1. 1T-VSe2 (space group P-3m1, trigonal): rVV10 calculated Eg 0.00 eV
2. RbKB2Br8 (space group R-3): hybrid DFT (HSE06) calculated Eg 5.91 eV